DFT results

Crystal & Space group & Method & Result \\
\hline
Pb2ZrTiO6 (lead zirconium titanium oxide) & P4mm & r²SCAN & volume of the conventional unit cell (10 atoms) 137.9 Å³ \\
Hf3ZrS8 & Amm2 & SevenNet-0 (machine-learned potential) & volume of the conventional unit cell 491.9 Å³; number of formula units Z 2 \\